Computed values

Crystal, Space group, Theory, Result
CoAl4, "I4/mmm, tetragonal", PET-OMat-S (machine-learned potential), unit cell volume (10 atoms) 145.3 Å³
Fe2Ni, "P-3m1, trigonal", PBE, unit cell volume 34.54 Å³; number of formula units Z 1; volume per atom 11.51 Å³
Y2Re2AlSb, Amm2, SevenNet-l3i5 (machine-learned potential), unit cell volume 255.5 Å³; number of atoms in the cell 12; volume per atom 21.29 Å³
LiCaAlF6, P312, HSE06, unit cell volume (Z = 1) 105.5 Å³
Li2Zn3P2H2, "P21, monoclinic", r2SCAN, unit cell volume 1074 Å³; number of formula units Z 8
GaAl4Sb5, "I-4m2, tetragonal", PET-OMAD-S+D3(BJ) (machine-learned potential), unit cell volume 561.2 Å³; number of formula units Z 2; volume per atom 28.06 Å³
KCuSc2S4, Cmcm, r2SCAN, unit cell volume (Z = 4) 646.4 Å³
orthorhombic perovskite lanthanum indate, -, PBE, unit cell volume (20 atoms) 289.2 Å³
ReMoO6, "P2/m, monoclinic", PET-OMat-S (machine-learned potential), unit cell volume (24 atoms) 364.3 Å³
C8H4N2S2, "P21/c, monoclinic", rVV10, unit cell volume (32 atoms) 367.6 Å³
TaNbO5, "Pmn21, orthorhombic", SevenNet-l3i5 (machine-learned potential), unit cell volume (Z = 2) 201.7 Å³
Sc3GeTe2, "Fddd, orthorhombic", r2SCAN, unit cell volume (96 atoms) 2311 Å³
CdCl2-type CdBr2, R-3m, vdW-DF3-opt2, "unit cell volume (hexagonal axes, Z = 3) 258.6 Å³"
MgScNO, "P4/mmm, tetragonal", r2SCAN+rVV10, unit cell volume (Z = 1) 42.17 Å³; volume per atom 10.54 Å³
C6H7BrO4, P21, r2SCAN+rVV10, unit cell volume (36 atoms) 365.4 Å³
HgZnSe2, "P3m1, trigonal", r2SCAN, unit cell volume 208.1 Å³; number of atoms in the cell 8; volume per atom 26.02 Å³
Li16MnFe8B7O32, C2, HSE06, unit cell volume (128 atoms) 1230 Å³
Ca6Sn2O, "Fm-3m, cubic", r2SCAN, unit cell volume 950.0 Å³; number of atoms in the cell 36
NaLiIn2, F-43m, PBE, unit cell volume (16 atoms) 372.3 Å³
Cu3In2AlO6, "C2/m, monoclinic", MACE-MPA-0 (machine-learned potential), unit cell volume (Z = 2) 310.8 Å³; volume per atom 12.95 Å³
ZnRuGa, "Pmmm, orthorhombic", LAK, unit cell volume 52.87 Å³; number of formula units Z 1
Ga2TeS, "P63mc, hexagonal", r2SCAN+rVV10, unit cell volume (8 atoms) 207.6 Å³
In4P3Bi, "P-43m, cubic", PBEsol, unit cell volume (Z = 1) 225.5 Å³
Pb2ZnSTe2, "P-3m1, trigonal", PBEsol, unit cell volume 162.0 Å³; number of atoms in the cell 6
In2CO, "R-3m, rhombohedral", HSE06, unit cell volume (hexagonal axes) 351.5 Å³; number of atoms in the cell 24
Li2TlAsSe2S2, "Fmm2, orthorhombic", HSE06, unit cell volume 777.0 Å³; number of atoms in the cell 32
SrPbTe2, P-31m, PBEsol, unit cell volume (12 atoms) 423.6 Å³
Ag4Bi3SbO4S4, "I4mm, tetragonal", r2SCAN, unit cell volume 565.0 Å³; number of formula units Z 2
MoPdRh7, Imm2, PBEsol, unit cell volume (Z = 2) 247.8 Å³
Sb2S2Te, R-3m, PET-OMat-S+D3(BJ) (machine-learned potential), unit cell volume (hexagonal axes) 399.2 Å³; number of formula units Z 3
SrPdAuGa2, P4/nmm, r2SCAN, unit cell volume (10 atoms) 206.8 Å³; volume per atom 20.68 Å³
KAu2As, Cmcm, PBEsol, unit cell volume 446.5 Å³; number of formula units Z 4